Computed values

lanthanum tetraboride (P4/mbm); LDA; cell volume V: 214.6 Å³; number of atoms in the cell: 20
SrCaSi₄ (I4̄m2); r²SCAN; conventional cell volume: 259.3 Å³; number of formula units Z: 2; volume per atom: 21.61 Å³
GaInAsSb (R3m); LDA; unit cell volume (hexagonal axes): 331.7 Å³; number of formula units Z: 3
cesium hexafluoroantimonate (R3̄); optB88-vdW; unit-cell volume (hexagonal axes): 424.3 Å³; number of formula units Z: 3
TaWS₄ (P3̄m1); PBE+D3(BJ); conventional cell volume (12 atoms): 217.3 Å³
defect stannite zinc gallium selenide; GGA-PBE; unit cell volume: 348.3 Å³; number of atoms in the cell: 14
Sr₂GaGeN (P2₁/m); HSE; volume of the conventional unit cell (10 atoms): 234.4 Å³
PdCuGa₆ (C2/m); r²SCAN; conventional cell volume: 269.4 Å³; number of atoms in the cell: 16; volume per atom: 16.84 Å³
KCu₂TaS₄ (Ama2); r²SCAN; unit cell volume (32 atoms): 758.1 Å³
L10 CoPt (P4/mmm); r²SCAN; unit cell volume (Z = 1): 26.70 Å³
Hf₂ZrN₂ (C2/m); SevenNet-0 (machine-learned potential); volume of the unit cell: 140.6 Å³; number of formula units Z: 2; volume per atom: 14.06 Å³
NaAgGa₂Te₄ (I4̄); r²SCAN; unit cell volume: 518.8 Å³; number of atoms in the cell: 16
Ti₃W₃Al₂C₄ (P3m1); TPSS; volume of the conventional unit cell (12 atoms): 146.1 Å³
ordered In₀.₅Al₀.₅P₀.₅Sb₀.₅ (Pm); HSE; unit-cell volume: 217.3 Å³; number of atoms in the cell: 8
ordered In₀.₅Al₀.₅N (Pmc2₁); PET-OMat-S (machine-learned potential); volume of the conventional unit cell (8 atoms): 104.7 Å³
SrCu₂As₂ (Fmmm); GGA-PBE; volume of the unit cell: 390.2 Å³; number of formula units Z: 4; volume per atom: 19.51 Å³